DFT results

r2SCAN+DMFT at 600 K with a fixed double counting predicts that ThFeCH [P4₂/mmc, tetragonal] (double counting: fixed, bands: r2scan, kelvin: 600) has a percentage of magnetic-ion-derived states at the poorer edge of the DMFT gap E_g, reported as 0 if E_g is zero or set by a wide band of 0.00 %.
DFT-r2SCAN predicts that Y₂Pt₂Si [C2/c, monoclinic] has a DOS at E_F with SOC of 0.53 per eV per atom and a cohesive energy per atom with spin-orbit coupling (SOC) of 5.82 eV per atom.
r2SCAN with HSE06 band edges predicts that Fe on Zn's site in Sr2Zn2O2SeS [P3m1] (site 1c at 2/3 1/3 0.26) has a (+1/0) level relative to the valence band maximum of 1.17 eV, a (+1/0) level's depth below the conduction band minimum of 1.93 eV, a (0/-1) level relative to the valence band maximum of 3.01 eV and a (0/-1) level's depth below the conduction band minimum of 0.09 eV.
r2SCAN+rVV10 gives Sn₃AsTe₂ [P-3m1, trigonal] a current spin polarization P (majority minus minority) of 0.00 %, a v_F (rms) of 7.63 10⁵ m/s, a lowest plasma frequency ω_p along any direction of 4.48 eV, a ρλ figure of merit of 18.8 10⁻¹⁶ Ω m², a ρλ along the best axis of 18.2 10⁻¹⁶ Ω m² and a ρ × λ (worst-case axis) of 20.4 10⁻¹⁶ Ω m².
r2SCAN+U and HSE06 predicts that BaCuFeF7 [Cc] has a maximum thickness-shear electromechanical coupling coefficient k² of 1.8 %, a largest effective e_31 of a substrate-clamped film of 0.26 C m⁻² and a (e_31,f²/ε)_max of 0.75 GPa.
r2SCAN+rVV10 with HSE06 band edges gives arsenic triselenide (010) with a molybdenum disilicide (101) overlayer (remark: this method failed a lab check: a barrier's change between two metals on one substrate) a Schottky barrier Φ_n of 1.16 eV and a Schottky barrier Φ_p of 0.809 eV.
r2SCAN+rVV10 gives C5H7N3O2 [P21/c] an E_hull of 284 meV/atom, an E_coh of 4.63 eV per atom and a ρ of 1.53 g/cm³.
DFT-r2SCAN gives L21 Au₂TiIn a net magnetic moment μ of 0.00 μB/atom.
DFT-r2SCAN predicts that Au3In3Sb [R-3] has an imaginary part of the dielectric constant due to interband transitions at 0.5 eV of 171, an imaginary part of the dielectric constant due to interband transitions at 0.75 eV of 86, an imaginary part of the dielectric constant due to interband transitions at 1 eV of 59, an imaginary part of the dielectric constant due to interband transitions at 1.25 eV of 41, an imaginary part of the dielectric constant due to interband transitions at 1.5 eV of 28 and an imaginary part of the dielectric constant due to interband transitions at 2 eV of 17.
AM05 predicts that LuScGe₂ [Amm2, orthorhombic] has a mean atomic volume of 19.6 Å^3/atom.
DFT-r2SCAN gives a P_{S} center in K₂PdSi₅S₁₂ [P4/mbm, tetragonal] an acceptor emission bandwidth at RT of 0.37 eV.
DFT-HSE06 gives the (100) surface plane of CaMnSn [P4/nmm, tetragonal] (outermost layer half a plane of CaMnSn, subsurface CaMnSn, from the bulk band edges) a surface ionisation energy of 3.94 eV.
DFT-r2SCAN gives RuPt₆Ag₃ [P3m1, trigonal] a length of lattice vector a of 2.763 Å, a c-axis lattice parameter of 23.58 Å, a ρ of 16.99 g/cm³ and an average nearest-neighbor distance ⟨d_NN⟩ of 2.743 Å.
DFT-r2SCAN gives Ti₃PdPt₂ [Cmmm, orthorhombic] a density of states at the Fermi energy of 0.66 per eV per atom.
DFT-r2SCAN predicts that A-type europium sesquioxide [P-3m1, trigonal] has a mean Eu on-site force constant of 210 N/m and a mean O on-site force constant of 127 N/m.
DFT-r2SCAN predicts that Sc₆Cu₅Ag [Cmmm, orthorhombic] has a (ρλ)_max (worst transport axis) of 11.1 ×10⁻¹⁶ Ω m².
r2SCAN with HSE06 band edges gives an Al_{Si} center in K2NiF4-type C2S (remark: further charges may be stable) a (0/-1) level relative to the valence band maximum of 0.81 eV and a (0/-1) level's depth below the conduction band minimum of 5.32 eV.
PET-OMat-S (machine-learned potential) gives CdMgSeTe [Pmn2₁, orthorhombic] a heat of formation of -0.82 eV per atom.
optB88-vdW predicts that Cd substituting for In (site 1 of 2) in InAlP2 [Aem2] (1 in 8) (remark: doubtful: it includes the strain energy of another functional's geometry) has a substitution energy E_sub of 0.97 eV.
DFT-PBEsol predicts that LaHfIr₂ [P4/mmm, tetragonal] has a minimum optical phonon frequency ω_min at the Γ point (imaginary modes negative) of 70.84 cm^-1, a phonon-limited basal-plane resistivity at room temperature of 45.18 micro-ohm cm, a phonon-induced electrical resistivity in the c direction at room temperature of 46.91 micro-ohm cm, an e-ph coupling constant of 1.216 and a mean free path l_e of conduction electrons at room temperature of 3.225 nm.
PBEsol+DMFT gives CoNiPd₂ [P-6m2, hexagonal] a long-time d-shell moment in the paramagnet (maximum over sites) of 1.786 μ_B and a max. instantaneous d moment of 1.965 μ_B.
DFT-r2SCAN predicts that FePd₆Au [P4/mmm, tetragonal] has a reflectivity (450 nm) of 64 %, a reflectivity (550 nm) of 69 %, a reflectivity (633 nm) of 70 % and a reflectivity (650 nm) of 70 %.
r2SCAN+U shifted to the HSE06 gap gives AgCuFeO₄ [C2/m, monoclinic] a refractive index in the long-wavelength limit of 3.39, an electronic part of the relative permittivity (ε_el) of 11.5, an index of refraction at 589 nm of 2.86, an optical birefringence (λ → ∞) of 0.990, a Δn(589 nm) of 1.215 and a direct absorption onset at α = 1 μm⁻¹ of 1.19 eV.
r2SCAN shifted to the HSE06 gap predicts that Ca₄BiPO [I4mm, tetragonal] has a refractive index in the long-wavelength limit of 2.71, an electronic part of the relative permittivity (ε_el) of 7.33, an index of refraction at 589 nm of 3.16, an optical birefringence (λ → ∞) of 0.063, a Δn(589 nm) of 0.231 and a direct absorption onset at α = 1 μm⁻¹ of 1.90 eV.